Compound, Space group, System, Method, Remark, Result
(1 1 0)-oriented MgAgCl3 surface, "P21/m, #11", 13.1 Å thick, HISS, -, calculated smallest direct gap 4.902 eV
Ti2GeN, "P63/mmc, #194", -, DFT (r2SCAN), -, unscreened Drude plasma frequency ħω_p 5.21 eV; minimum Drude plasma frequency over polarization directions 3.54 eV; lowest plasmon frequency 16.22 eV; solar absorptance of an opaque sample 40 %; visible transmittance T_vis at a film thickness of 10 nm 23 %; hyperbolic spectral bandwidth Δ(ħω) 0.00 eV
SrMg2As2(0001)/CdTe(111)B junction, -, -, r2SCAN+rVV10 with HSE06 band edges, -, valence band offset of SrMg2As2 with respect to CdTe 0.83 eV; conduction band offset of SrMg2As2 with respect to CdTe 1.40 eV
P63/mmc TaS2(0001) on Fm-3m Cu(111), -, -, r2SCAN+rVV10, -, W_sep 1.65 J/m²; shortest interfacial contact distance 2.21 Å; work function of TaS2 minus that of Cu 1.20 eV
YPtZn4, "Cmcm, #63", -, DFT (r2SCAN), -, hyperbolic spectral bandwidth Δ(ħω) 0.00 eV; avg. Im ε_inter for λ from 800 to 2500 nm 58
Fe3CuBi2Sb2Te4, "Pm, #6", periodic 1/1 multilayer, DFT (r2SCAN), not the ground state, ΔHf 0.15 eV/atom
CaRhIrSn2, "P4/nmm, #129", -, DFT (r2SCAN), -, volume per atom 21.4 Å^3/atom
YNi2SiAs, Fmm2, -, PET-OMat-S (machine-learned potential), -, highest zone-center phonon frequency of the computed cell 360.2 cm^-1
Sc6TeO12, "R-3, #148", -, DFT (r2SCAN), -, electron effective mass 2.50 mₑ
ordered Mg0.5Hg0.5Te, "Pmn21, #31", -, PET-OMAD-S+D3(BJ) (machine-learned potential), -, ΔHf -0.39 eV/atom
ZnHgSTe, "Pmm2, #25", -, Stillinger-Weber (force field), without LO-TO splitting, highest optical phonon frequency at Γ 430 cm^-1
Ba4As2S, "I-42d, #122", -, r2SCAN+rVV10, -, rigidity modulus 20.7 GPa; modulus of elasticity in tension 51.9 GPa; Poisson ratio (ν) 0.25; theoretical density 5.14 g/cc; hydrostatic bulk modulus 34.6 GPa; universal anisotropy index (5G_V/GR + KV/KR − 6) 0.37